When As4SeS3Cl4 in #8 is calculated with rVV10 (remark: doubtful: the cell and its end members may not have kept one structure), the mixing enthalpy with respect to P21/m AsSCl and P21/m AsSeCl is 0.233 meV atom⁻¹.